First-principles data

DFT-HSE06 run on TlPdPuS3 (Cmcm, orthorhombic) finished: calculated lowest direct bandgap = 0.87 eV
DFT-HSE06 run on K2CuCdF6 (P4/mmm, tetragonal) finished: calculated lowest direct bandgap = 3.91 eV